Compound; Space group; Functional; Result
ScW2C3; P63/mmc; PBEsol; "G-modulus 197 GPa; Young's modulus (Y) 489 GPa"
Ag7Ga2Zn2; No. 44; r²SCAN; "G-modulus 20.5 GPa; Young's modulus (Y) 57.4 GPa; Poisson's ratio 0.40; density 9.28 g/cm^3; B 96.2 GPa; Ranganathan–Ostoja-Starzewski anisotropy index 2.9"
MoRuV2; No. 225; r2SCAN+rVV10; "G-modulus 127 GPa; Young's modulus (Y) 328 GPa"
Cd2HgS2Se; No. 36; r2SCAN+rVV10; "G-modulus 14.5 GPa; Young's modulus (Y) 40.2 GPa; Poisson's ratio 0.39; density 5.98 g/cm^3; B 59.3 GPa; Ranganathan–Ostoja-Starzewski anisotropy index 0.28"
C3CrWY2; No. 8; r²SCAN; "G-modulus 78.6 GPa; Young's modulus (Y) 201 GPa; Poisson's ratio 0.28; density 7.47 g/cm^3; B 149 GPa; Ranganathan–Ostoja-Starzewski anisotropy index 0.42"
HfPdTi2; No. 99; r²SCAN; "G-modulus 58.1 GPa; Young's modulus (Y) 153 GPa; Poisson's ratio 0.31; density 9.08 g/cm^3; B 136 GPa; Ranganathan–Ostoja-Starzewski anisotropy index 0.86"
BiFr3Pt2RbSb3; No. 6; r2SCAN+rVV10; "G-modulus 8 GPa; Young's modulus (Y) 21 GPa"
HoRu2Si2; I4/mmm; r²SCAN; "G-modulus 86.8 GPa; Young's modulus (Y) 222 GPa; Poisson's ratio 0.28; density 8.58 g/cm^3; B 164 GPa; Ranganathan–Ostoja-Starzewski anisotropy index 0.22"